Computed values

DFT (LDA) gives wurtzite AlP a unit cell volume of 79.90 Å³, a number of atoms in the cell of 4 and a volume per atom of 19.97 Å³.

r2SCAN+rVV10 gives tetragonal perovskite BaTiO3 a unit cell volume (Z = 1) of 64.00 Å³.

Stillinger-Weber (force field) predicts that CdHgSeTe (space group P3m1) has a unit cell volume of 246.6 Å³ and a number of atoms in the cell of 8.

PET-OMAD-S (machine-learned potential) gives orthorhombic ordered Mg0.5Cd0.5O (space group Pmmn, #59) a unit cell volume of 90.03 Å³, a number of atoms in the cell of 8 and a volume per atom of 11.25 Å³.